DFT results

Formula & Symmetry & Theory & Spin splitting ΔEVB [meV] & k-linear spin-splitting coefficient of the valence band [eV Å] & Spin-splitting energy ΔE (CB) [meV] & Spin-splitting coefficient αCB [eV Å] \\
\hline
triclinic C₁₂H₁₂BIN₈Pb & P-1 & r²SCAN+SOC & 0.00 & 0.00 & 0.00 & 0.00 \\
monoclinic GeLaTe₃ & P2₁/c & r²SCAN+SOC & 0.00 & 0.00 & 0.00 & 0.00 \\